Cs2TlBiF6 [I4/m] by r2SCAN meta-GGA → conventional cell volume (20 atoms) 460.2 Å³
LaNiNb<sub>2</sub>O<sub>7</sub>I [P4/mmm] by r2SCAN meta-GGA → conventional cell volume 177.9 Å³, number of atoms in the cell 12
Mg<sub>2</sub>GeSn<sub>3</sub>O<sub>6</sub> [Cm] by MACE-MPA-0 (machine-learned potential) → conventional cell volume 427.1 Å³, number of formula units Z 2
Ni2Au7P [P63/mmc] by r2SCAN meta-GGA → conventional cell volume (Z = 2) 318.6 Å³
Lu<sub>2</sub>C<sub>3</sub>N<sub>6</sub> [C2/m] by DFT (PBEsol) → conventional cell volume (Z = 2) 260.1 Å³
ordered InP<sub>0.8</sub>Sb<sub>0.2</sub> [Cm] by r2SCAN meta-GGA → conventional cell volume 548.5 Å³, number of atoms in the cell 20
zinc-blende GaAs [F-43m] by r2SCAN meta-GGA → conventional cell volume (Z = 4) 182.2 Å³
YSc<sub>2</sub>N<sub>3</sub> [C2/m] by r2SCAN meta-GGA → conventional cell volume 301.9 Å³, number of atoms in the cell 24
Ti<sub>3</sub>SiO<sub>8</sub> [Pnn2] by r²SCAN+U → conventional cell volume 230.2 Å³, number of formula units Z 2
PdAu<sub>7</sub> [Fm-3m] by EAM (force field) → conventional cell volume 534.0 Å³, number of atoms in the cell 32
Bi-IV by DFT (PBE) → conventional cell volume (16 atoms) 521.9 Å³, volume per atom 32.62 Å³
Ga<sub>2</sub>SiN<sub>3</sub> [P2<sub>1</sub>/c] by r2SCAN meta-GGA → conventional cell volume 554.9 Å³, number of formula units Z 8, volume per atom 11.56 Å³